DFT results

According to r2SCAN+U shifted to the HSE06 gap, Sr2MnMoO6 (I4/m) has a calculated onset energy in excess of the band gap E_g of 0.05 eV, a direct absorption onset at α = 10 μm⁻¹ of 1.55 eV and a theoretical maximum power conversion efficiency of a 0.5 μm thick solar cell from direct absorption of 30.4 %. According to r2SCAN shifted to the HSE06 gap + spin-orbit coupling, rhombohedral Li2SeI6 (R-3) has a calculated onset energy in excess of the band gap E_g of 0.06 eV, a direct absorption onset at α = 10 μm⁻¹ of 2.19 eV, an α at 589 nm (direct transitions only) of 4.8 per μm and a theoretical maximum power conversion efficiency of a 0.5 μm thick solar cell from direct absorption of 20.2 %. According to r2SCAN+rVV10 shifted to the HSE06 gap, Cs3Tb2YTe6 (C2/m) (remark: 4f levels left out) has a calculated onset energy in excess of the band gap E_g of 0.90 eV, a direct absorption onset at α = 10 μm⁻¹ of 2.88 eV, an α at 589 nm (direct transitions only) of 0.00 per μm and a theoretical maximum power conversion efficiency of a 0.5 μm thick solar cell from direct absorption of 4.5 %. According to r2SCAN+rVV10 shifted to the HSE06 gap, Tl3CmS3 (P21/m) has a calculated onset energy in excess of the band gap E_g of 0.66 eV, a direct absorption onset at α = 10 μm⁻¹ of 2.68 eV, an α at 589 nm (direct transitions only) of 0.085 per μm and a theoretical maximum power conversion efficiency of a 0.5 μm thick solar cell from direct absorption of 11.9 %.